First-principles data

indium aluminum selenide In₂AlSe₄ (No. 82), -0.75% biaxial strain parallel to (001) by r²SCAN -> out-of-plane strain ε_⊥ for the (001) orientation 1.155 %
mercury zinc telluride HgZnTe₂ (No. 115), +3% biaxial strain parallel to (001) by r²SCAN -> out-of-plane strain ε_⊥ for the (001) orientation -3.792 %